Computed values

Formula	Space group	Case	experiment	Functional	Remark	Result
AcCuGa6	P4/mmm, tetragonal	-	-	r²SCAN	-	reflectance at 450 nm 62 %; reflectance at 550 nm 59 %; reflectance at 633 nm 58 %; reflectance at 650 nm 59 %
C10H11Br2CuNO5S	P-1	-	-	r2SCAN+rVV10	-	mean net atomic charge of Br from Bader analysis -0.09 e
GdAlO3(100) deposited on Cu2GeS3(010)	-	-	-	r2SCAN+rVV10	-	work of separation 1.33 J/m²; shortest film–substrate distance 1.86 Å; interface dipole potential step ΔV -1.50 eV
O'-form P2O5	-	-	-	r2SCAN+rVV10 with HSE06 band edges	only lower bounds	p-type pinning energy E_pin(p) − E_VBM 0.97 eV
NaAg2Mg2Ga3S8	Pc	(120) surface	-	r²SCAN	-	surface formation energy 0.48 J/m²
Cu3Al	P4/mmm, tetragonal	-	-	r²SCAN	-	unscreened free-carrier plasma energy ħω_p 9.03 eV; lowest plasmon energy 2.20 eV; width of the transparent window on the high-energy side of the plasmon 0.00 eV; −Re(ε)/Im(ε) at a wavelength of 633 nm 5.0; solar energy absorption of an opaque layer 21 %; T_vis of a 10 nm film 54 %
Hf6CuSb2	P-62m	-	-	r²SCAN	-	volume per atom 20.7 Å3/atom
Ba3NpNb2O9	P-3m1, trigonal	-	-	r²SCAN	-	net spin moment 0.00 μ_B/atom
FrNi(CO3)2	R-3	-	-	r2SCAN+U	-	site-projected magnetic moment of Ni 1.57 μ_B; site-projected magnetic moment of O -0.07 μ_B
Li3Nb4VO12	P1, triclinic	-	-	r2SCAN+U	-	net spin moment 0.10 μ_B/atom
La4IrSb	P2_1/m, monoclinic	-	-	r²SCAN	-	EFG Vzz (Sb) -7.36 ×10²¹ V/m²; magnitude of CQ(Sb) 96.6 MHz; highest nuclear quadrupole resonance frequency of antimony 28.6 MHz
AlN	Fm-3m	-	AlN (P63mc): cohesive energy = 5.76 eV per atom (heats of formation), density = 3.257 g/cm³	r²SCAN	-	formation energy relative to the convex hull 169 meV/atom; cohesive energy of the solid 5.65 eV per atom; mass per unit volume 4.14 g/cm3